Simulation summary

r²SCAN+rVV10 run on melt-quenched amorphous silicon strontium oxynitride (Si0.65Sr0.35O0.522N0.752) (remark: a learned potential made the glass) finished: density = 3.565 g/cm³, Young's modulus = 111.401 GPa, mean coordination of the cations = 4.917, mean bond length = 2.160 Å, formation energy = -1.992 eV/atom
r2SCAN run on LaY3S6 (lanthanum yttrium sulfide) in No. 11, (100) facet, S termination above Y and S finished: mean surface energy = 0.81 J/m², mean tensile surface stress averaged over directions = 0.0 N/m
HSE06+BSE run on AgTl2AlF6 in Fm-3m finished: binding energy of the lowest direct exciton = 1.707 eV, refractive index at 589 nm with excitons = 1.819
r2SCAN run on MgPd2Sn intermetallic in No. 123 finished: colour CIELAB (L*) = 80, colour CIELAB (a*) = 4, colour CIELAB (b*) = 20, colour CIELAB (C*) = 20
r²SCAN+rVV10 run on Ga4Sb3As in No. 215 finished: mean linear thermal expansion (100 K) = 3.6 ppm/K, mean linear thermal expansion (200 K) = 6.1 ppm/K, mean linear thermal expansion (300 K) = 6.8 ppm/K, mean linear thermal expansion (400 K) = 7.0 ppm/K, mean linear thermal expansion (500 K) = 7.2 ppm/K, mean linear thermal expansion (700 K) = 7.3 ppm/K
r²SCAN+rVV10 run on melt-quenched amorphous Si0.8Mg0.2Ox (remark: a learned potential made the glass) finished: mean Born charge (Mg) = 1.99 e, mean Born charge (O) = -1.62 e, mean Born charge (Si) = 3.15 e
HSE06 run on Rb2Ag2SeTe in No. 187, (10-10)-plane biaxial strain: -2% finished: lowest optical phonon at the zone centre (negative if imaginary) = 38.52 cm⁻¹
HSE06 + spin-orbit coupling run on NaScS2 (sodium scandium sulfide) in No. 166, holes finished: highest power factor over relaxation time (300 K) = 11 ×10¹⁰ W/(m K² s), highest power factor over relaxation time (600 K) = 28 ×10¹⁰ W/(m K² s), highest power factor over relaxation time (900 K) = 47 ×10¹⁰ W/(m K² s)
r²SCAN+U and HSE06 run on RbCr(C2O4)2·2H2O in No. 12 finished: static permittivity = 4.3
r2SCAN run on tellurium(VI) oxide in No. 52 finished: mean Bader charge (Te) = 3.44 e, mean Bader charge (O) = -1.15 e
r2SCAN run on ScNb2O6 (scandium niobium oxide) in No. 14, neutral vacant niobium site (VNb), Nb-rich conditions finished: defect formation energy = 2.27 eV
r²SCAN with HSE06's shift run on melt-quenched amorphous Si0.6Al0.18Zr0.13Mg0.09O1.82 (remark: a learned potential made the glass) finished: calculated Tauc gap = 5.928 eV, refractive index at 633 nm = 1.604